Q: What does r2SCAN+rVV10 with HSE06 band edges give for the Hf<sub>2</sub>Si(101)/rhombohedral Al<sub>2</sub>O<sub>3</sub>(11-23) interface, fit 2 (remark: this method failed a lab check: a barrier's change between two metals on one substrate)?
A: The n-SBH is 4.00 eV and the p-SBH is 4.20 eV.

Task: estimate the r2SCAN result for Na2PdS2 (space group Cmc21).
Answer: elastic modulus c<sub>44</sub> 22.7 GPa, elastic modulus c<sub>55</sub> 10.3 GPa and elastic modulus c<sub>66</sub> 17.7 GPa

Q: What does a photodiode's simulation (drift-diffusion, with HSE06's gap and AMSET on r2SCAN's bands) give for MgAl<sub>2</sub>SnAs<sub>4</sub> (space group I-4) (wavelength: 670, thickness: 2500, diameter: 30, bias: 5, gap: HSE06, bands: semilocal)?
A: The photodiode cut-off frequency is 17.62 GHz, the QE (λ = 670 nm) is 100 %, the efficiency-bandwidth product is 17.62 GHz and the saturation current density J<sub>sat</sub> is 1549.7 A/cm².

Q: What does r2SCAN give for MgPdSi (space group P2<sub>1</sub>/c)?
A: The lightness in the CIE L*a*b* color space is 77, the CIELAB red-green coordinate a* is 2, the CIELAB yellow-blue coordinate b* is 0.00 and the C* is 2.

Q: What does AMSET without the carriers' screening of phonons (r2SCAN's bands fitted to HSE06's, with spin-orbit coupling) give for BaSe<sub>3</sub> (space group P-42<sub>1</sub>m) (temperature: 600, bands: hse06, carriers: electrons, doping: 19)?
A: The electron mobility at 600 K (AMSET) is 11 cm²/Vs, the AMSET electron mobility along the second-best axis at 600 K is 12 cm²/Vs, the polar optical phonon (POP) fraction of intrinsic electron scattering at 600 K is 98 %, the electron POP scattering rate at 600 K (undoped crystal) is 253.5 per ps, the μ<sub>e</sub> (n = 10¹⁹ cm⁻³, 600 K, AMSET) is 10 cm²/Vs and the electrical conductivity at an electron concentration of 10¹⁹ cm⁻³ and 600 K (AMSET) is 16 S/cm.

Task: estimate the r2SCAN result for LaNiRhIn (space group Pmma).
Answer: E<sub>f</sub> -0.59 eV/atom

Q: What does r2SCAN give for TmZnGa (space group P6<sub>3</sub>/mmc)?
A: The plasma frequency ω<sub>p</sub> is 4.11 eV, the rms Fermi velocity ⟨v_F²⟩^(1/2) is 5.90 ×10⁵ m/s, the ρ·λ is 19.3 ×10⁻¹⁶ Ω m², the minimum plasma frequency is 2.68 eV, the Drude plasma energy (maximum over directions) is 4.67 eV and the electrical resistivity times electron mean free path (ρ·λ) for transport along the best axis is 16.0 ×10⁻¹⁶ Ω m².

Task: estimate the PBEsol result for Ba<sub>2</sub>La<sub>4</sub>SO<sub>7</sub> (space group R3m).
Answer: lowest zone-center optical phonon frequency (negative if imaginary) 48.86 1/cm

Task: estimate the r2SCAN result for InAlP2 (space group P-4m2).
Answer: largest longitudinal component of the piezoelectric stress tensor in any direction 0.02 C/m², longitudinal piezoelectric d constant maximised over direction 0.2 pC/N, maximum piezoelectric strain constant in shear 0.6 pC/N, absolute value of the hydrostatic piezoelectric charge coefficient 0.0 pC/N, maximum longitudinal g coefficient 2.2 mV m/N and maximum piezoelectric coupling k² for the thickness mode 0.0 %

Q: What does PBEsol give for Pu<sub>3</sub>Sn (space group P4mm) (+1.5% biaxial strain parallel to (100))?
A: The net spin moment is 0.00 μB per atom.

Task: estimate the r2SCAN shifted to the HSE06 gap result for Na<sub>2</sub>AgPS<sub>4</sub> (space group Pmn2<sub>1</sub>).
Answer: refractive index along the a axis at 589 nm 2.34, refractive index for 589 nm light polarised parallel to the b-axis 2.23 and n (E ∥ c, λ = 589 nm) 2.26

Q: What does r2SCAN+U give for RbBa<sub>2</sub>Cr<sub>2</sub>F<sub>11</sub> (space group I4/mmm)?
A: The cell volume per atom is 16.8 A^3/atom.

Q: What does Boltzmann equation in the hybrid HSE06 give for LiTaO<sub>2</sub> (space group R3m) (temperature: 300, grain: 20)?
A: The direction-averaged lattice thermal conductivity κ<sub>lat</sub> at room temperature from the HSE06 phonon BTE is 21.79 W m⁻¹ K⁻¹, the κ<sub>L</sub> along the lowest-κ direction at room temperature (HSE06, BTE) is 5.87 W m⁻¹ K⁻¹, the ratio of maximum to minimum directional lattice thermal conductivity at room temperature from the Boltzmann transport equation with HSE06 is 5.06, the average phonon linewidth-to-frequency ratio at room temperature from the Boltzmann transport equation with HSE06 is 2.48 %, the relative weight of the Wigner coherence term in κ<sub>lat</sub> at room temperature (BTE with the HSE06 hybrid functional) is 0.71 % and the κ<sub>l</sub>,avg (HSE06, T = 300 K, grain size 20 nm) is 8.3 W m⁻¹ K⁻¹.

Task: estimate the G0W0+BSE result for CuBC<sub>4</sub>N<sub>4</sub> (space group P-43m) ((001)-plane biaxial strain: -2.4%, cell clamped out of plane).
Answer: E<sub>b</sub>^exc of the direct-exciton ground state 1.509 eV, E<sub>opt</sub> (first bright exciton) 3.928 eV and refractive index at 589 nm including excitonic effects 1.942

Task: estimate the r2SCAN+SOC result for HgCdTe2 (space group R3m) (remark: The undoped crystal's own electrons and holes change the coefficient by 10 μV/K or more up to 10¹⁹ per cm³ at 300 K, up to 10¹⁹ at 600 K and up to 10²⁰ at 900 K, and the second set's often at heavier doping and lower temperature too. Those values, of which some even have their sign reversed, hang on the gap, and on giving electrons and holes the same relaxation time. r2SCAN can close a real gap. HSE06 gives these bands a gap of 0.32 eV).
Answer: Seebeck tensor component S<sub>aa</sub> at room temperature without doping -71 μV/K, Seebeck tensor component S<sub>aa</sub> at 600 K without doping -70 μV/K, Seebeck tensor component S<sub>aa</sub> at 900 K without doping -68 μV/K, intrinsic S<sub>cc</sub>(300 K) -63 μV/K, intrinsic S<sub>cc</sub>(600 K) -61 μV/K and intrinsic S<sub>cc</sub>(900 K) -53 μV/K

Task: estimate the HSE06 result for CaIn<sub>2</sub>As<sub>2</sub> (space group P6<sub>3</sub>/mmc).
Answer: computed min. direct gap 0.56 eV and computed band-gap energy (incl. SOC) 0.55 eV

Q: What does r2SCAN give for SrMgAg<sub>2</sub>Zn<sub>2</sub> (space group P-3m1)?
A: The G is 23.5 GPa, the Young's modulus E is 61.4 GPa, the Poisson coefficient is 0.31, the density is 5.85 g/cm3, the modulus of hydrostatic compression is 51.5 GPa and the Ranganathan–Ostoja-Starzewski anisotropy index is 0.61.

Q: What does an estimate of Ce³⁺'s light (r2SCAN+U ΔSCF and a learned potential's force constants, scaled to measurement) give for monoclinic alite (Ca<sub>3</sub>SiO<sub>5</sub>) (space group Cm) (remark: in a strongly distorted host)?
A: The estimated Ce³⁺ 5d→4f emission energy is 2.52 eV.

Q: What does r2SCAN give for BaSc<sub>2</sub>O<sub>4</sub> (space group Cmcm)?
A: The elastic modulus c<sub>44</sub> is 92.8 GPa, the elastic modulus c<sub>55</sub> is 66.8 GPa and the elastic modulus c<sub>66</sub> is 53.0 GPa.

Q: What does HSE06 give for Zn substituting for In (site 3 of 7) in In7N3P3As (space group Cm) (1 in 14)?
A: The mean density of states in a window of roughly ±0.4 eV centred on E<sub>F</sub> is 0.087 states/eV per atom.

Task: estimate the r2SCAN+rVV10 with HSE06 band edges result for I4/mmm CaO2(001) on P4/nmm BiOI(001).
Answer: valence band offset ΔE<sub>v</sub> (positive if lower in BiOI) 0.472 eV and conduction band offset ΔE<sub>c</sub> (positive if lower in BiOI) 3.57 eV

Task: estimate the r2SCAN+rVV10 result for Ac3GeSe2 (space group Immm).
Answer: σ<sub>abs</sub>/V for a small spherical nanoparticle in water at λ = 400–700 nm 14 μm²/μm³ and σ<sub>abs</sub>/V for a small spherical nanoparticle in water at λ = 700–1350 nm 13 μm²/μm³

Q: What does r2SCAN+SOC give for InGaN<sub>2</sub> (space group Pmc2<sub>1</sub>) (remark: The undoped crystal's own electrons and holes change the coefficient by 10 μV/K or more up to 10¹⁸ per cm³ at 900 K, and the second set's often at heavier doping and lower temperature too. Those values hang on the gap, and on giving electrons and holes the same relaxation time. r2SCAN usually makes a gap too narrow. HSE06 gives these bands a gap of 1.60 eV)?
A: The thermopower S (undoped, T = 600 K) is -582 μV/K and the thermopower S (undoped, T = 900 K) is -388 μV/K.

Task: estimate the r2SCAN result for Y<sub>5</sub>Zr (space group Amm2).
Answer: incompressibility 46 GPa

Q: What does r2SCAN+U give for MnH2CPO6 (space group C2/m, no. 12)?
A: The convex hull distance ΔE<sub>hull</sub> is 25 meV/atom and the density is 2.81 g/cm3.

Task: estimate the r2SCAN result for CsNaPH (space group P3m1).
Answer: a-axis lattice constant 5.105 Å, unit-cell parameter c 4.883 Å, density 2.830 g/cm3, mean NN distance 2.237 Å, distance from hydrogen to the closest atom in its first coordination shell 1.440 Å and longest H–neighbour distance in the first coordination sphere 1.440 Å

Q: What does r2SCAN give for Rb<sub>2</sub>Hg<sub>2</sub>IrO<sub>6</sub> (space group P-1)?
A: The E<sub>f</sub> is -0.91 eV/atom.

Task: estimate the PBEsol result for LuScCu2O2Te2 (space group P4mm) (on the lattice of LuScCu2O2Se2).
Answer: computed energy gap 0.85 eV

Task: estimate the HSE06 result for HfIrBi (space group F-43m) (in the unit cell of HfCoBi).
Answer: computed energy gap 1.28 eV

Task: estimate the r2SCAN result for MnPd<sub>5</sub> (space group P4/mmm) (remark: not the ground state).
Answer: lowest zone-center optical phonon frequency (negative if imaginary) 71.44 1/cm

Task: estimate the r2SCAN+rVV10 result for the (110) surface of rock-salt LaSe (space group Fm-3m) (ending in half a plane of LaSe over LaSe).
Answer: work function 2.34 eV

Q: What does r2SCAN give for Y<sub>4</sub>ZnIn (space group P4/mmm) (remark: metallic, and in good metals electrons carry most of the heat)?
A: The bulk-to-shear modulus ratio is 1.52, the speed of longitudinal sound waves is 4.31 km/s, the transverse elastic wave velocity v<sub>t</sub> is 2.55 km/s, the average sound speed v<sub>avg</sub> is 2.82 km/s, the θ<sub>Debye</sub> is 277 K and the minimum lattice thermal conductivity is 0.57 W m⁻¹ K⁻¹.